Calculated properties

Within PET-MAD-S 1.6 (machine-learned potential), InB4NP4 (R3m) is found to have a cell volume V (hexagonal axes) of 375.7 Å³ and a number of atoms in the cell of 30.
Within GAM, Hf5C4N (Immm) is found to have a cell volume V (Z = 2) of 244.6 Å³.